Computed values

- SrS (space group R3m): DFT (PBEsol) volume of the unit cell (hexagonal axes) 322.3 Å³, number of atoms in the cell 12
- Ti6CoTe2 (space group P-62m): r2SCAN meta-GGA volume of the unit cell (Z = 1) 155.2 Å³
- GaAlAsSb (space group R3m): PET-OMat-S (machine-learned potential) volume of the unit cell (hexagonal axes) 324.7 Å³, number of formula units Z 3
- Mg2(CH2O2N)(BO3) (space group Ama2): r2SCAN+rVV10 volume of the unit cell 626.9 Å³, number of formula units Z 4
- Au3NbSe2Te2 (space group Cmm2): DFT (PBEsol) (remark: doubtful: two programs disagree under PBEsol) volume of the unit cell 451.5 Å³, number of atoms in the cell 16
- ZrTiTa4Mo6 (space group C2/m): HSE06 hybrid DFT volume of the unit cell 399.1 Å³, number of atoms in the cell 24, volume per atom 16.63 Å³
- TiCu3 (space group Fm-3m): r2SCAN meta-GGA volume of the unit cell 202.5 Å³, number of formula units Z 4
- HfPdHg2 (space group P4/mmm): DFT (PBEsol) volume of the unit cell 75.86 Å³, number of atoms in the cell 4, volume per atom 18.96 Å³
- Sm2NiRh (space group P21/m): r2SCAN meta-GGA volume of the unit cell (8 atoms) 171.8 Å³
- Mn3FeS6 (space group Pm): HSE06 hybrid DFT volume of the unit cell 187.6 Å³, number of formula units Z 1
- KLiCd2Bi2 (space group Amm2): r2SCAN meta-GGA volume of the unit cell (12 atoms) 379.8 Å³
- PtPb4 (space group Ccce): DFT-LDA volume of the unit cell (Z = 4) 519.9 Å³
- CaCoGeH (space group P4/nmm): r2SCAN meta-GGA volume of the unit cell (Z = 2) 120.1 Å³, volume per atom 15.01 Å³
- Zn3In2O6 (space group R3m): r2SCAN meta-GGA volume of the unit cell (hexagonal axes) 419.8 Å³, number of atoms in the cell 33
- SnGe (space group I-4m2): r2SCAN meta-GGA volume of the unit cell 115.1 Å³, number of formula units Z 2, volume per atom 28.78 Å³
- Hf2CoNiGe4 (space group Pm): r2SCAN meta-GGA volume of the unit cell 123.0 Å³, number of atoms in the cell 8
- CaMgSn2Sb4 (space group R-3m): r2SCAN+rVV10 volume of the unit cell (hexagonal axes) 686.2 Å³, number of atoms in the cell 24, volume per atom 28.59 Å³
- TiReB (space group P-62m): r2SCAN meta-GGA volume of the unit cell 107.8 Å³, number of formula units Z 3, volume per atom 11.98 Å³
- MoCo5Pt6 (space group Immm): SevenNet-l3i5 (machine-learned potential) volume of the unit cell (Z = 2) 331.6 Å³, volume per atom 13.82 Å³
- BaPb2SrO4 (space group Cmmm): DFT-LDA volume of the unit cell (16 atoms) 278.0 Å³
- PbCd2HgSe4 (space group Aem2): PET-OMat-S (machine-learned potential) volume of the unit cell (32 atoms) 1045 Å³
- layered perovskite Sr2RuO4 (space group I4/mmm): DFT (PBEsol) volume of the unit cell 186.2 Å³, number of atoms in the cell 14
- SrCo2V2O8 (space group I4_1cd): r2SCAN+U volume of the unit cell 1270 Å³, number of formula units Z 8
- Rh4As4SO3 (space group Cm): r2SCAN+D3(BJ)-ATM volume of the unit cell (Z = 2) 347.0 Å³, volume per atom 14.46 Å³
- PtAgCu2 (space group I4/mmm): PET-MAD-S 1.6 (machine-learned potential) volume of the unit cell 111.2 Å³, number of atoms in the cell 8
- ScZr2N2 (space group R-3m): r2SCAN meta-GGA volume of the unit cell (hexagonal axes) 214.7 Å³, number of atoms in the cell 15
- Ge2Si2C (space group Imm2): r2SCAN meta-GGA volume of the unit cell 339.4 Å³, number of formula units Z 4, volume per atom 16.97 Å³
- TiTe2 (space group R-3m): HSE06+D3(BJ) volume of the unit cell (hexagonal axes, Z = 3) 228.6 Å³
- MgHfO3 (space group R3c): r2SCAN meta-GGA volume of the unit cell (hexagonal axes) 340.8 Å³, number of atoms in the cell 30
- Cd3Hg2Se5 (space group R3m): SevenNet-l3i5 (machine-learned potential) volume of the unit cell (hexagonal axes) 909.8 Å³, number of formula units Z 3, volume per atom 30.33 Å³
- B2 ZrPd: SCAN volume of the unit cell 36.74 Å³, number of formula units Z 1
- K2NiF4-type Ba2SnO4: r2SCAN meta-GGA volume of the unit cell 230.6 Å³, number of formula units Z 2